formula & symmetry & case & functional & result \\
\hline
Sc3IrGa2Al3 & #189 & - & r2SCAN meta-GGA & Ga 4p orbital occupancy per atom 2.7; centre of gravity of the occupied Ga 4p states with respect to the Fermi energy -2.32 eV; Al 3p orbital occupancy per atom 2.3; centre of gravity of the occupied Al 3p states with respect to the Fermi energy -3.36 eV \\
Y2WN4 & #62 & - & HSE06 hybrid DFT & calculated smallest valence-to-conduction band separation at the same k-point 3.37 eV \\
ordered CuGa1.5Al0.5 & #115 & - & r2SCAN meta-GGA & formation enthalpy -0.13 eV per atom \\
hexagonal tantalum diboride & - & - & WC & density of states within about 0.2 eV of the Fermi energy 0.336 states/eV per atom; mean Fermi speed 8.735 10⁵ m/s \\
Na3In2Hf4N8F & R-3m & - & HSE06 hybrid DFT & calculated smallest valence-to-conduction band separation at the same k-point 2.23 eV; density ρ 7.94 g/cc; decomposition energy (negative if stable) 94 meV atom⁻¹ \\
Co2NiSi & #225 & - & r2SCAN meta-GGA & density ρ 8.01 g/cc \\
Pd8PtCu2 & #12 & - & r2SCAN meta-GGA & Pd 4d orbital occupancy per atom 9.3; centre of gravity of the occupied Pd 4d states with respect to the Fermi energy -2.62 eV; Pt 5d orbital occupancy per atom 9.0; centre of gravity of the occupied Pt 5d states with respect to the Fermi energy -3.10 eV; Cu 3d orbital occupancy per atom 9.8; centre of gravity of the occupied Cu 3d states with respect to the Fermi energy -1.99 eV \\
YMnSi & #129 & (001) face, outermost layer Y, subsurface Si & r2SCAN meta-GGA & WF 2.68 eV \\